First-principles data

When tetragonal CdIn₂SiAs₄ (space group I4̄2m, tetragonal) is calculated with PBEsol, the elastic constant C44 is 39.27 GPa, the Poisson's ratio (Hill average) is 0.294, the longitudinal speed of sound in a polycrystal is 4.303 km/s, the transverse speed of sound in a polycrystal is 2.323 km/s and the elastic Debye temperature is 261.1 K. When hexagonal SrZnSn (space group P6₃/mmc, hexagonal) is calculated with r2SCAN, the resistivity times mean free path along worst axis is 205 ×10⁻¹⁶ Ω m².